Computed values

hexagonal Sr-Zn-Al compound Sr3Zn2Al4 [P-6m2]; r2SCAN meta-GGA; width of the energy range where the principal components of Re ε differ in sign 0.00 eV; interband ε2 averaged over 800–2500 nm 24
tetragonal Ca-In-Ga compound Ca2In8Ga [P4/mmm]; r2SCAN meta-GGA; width of the energy range where the principal components of Re ε differ in sign 0.00 eV; interband ε2 averaged over 800–2500 nm 70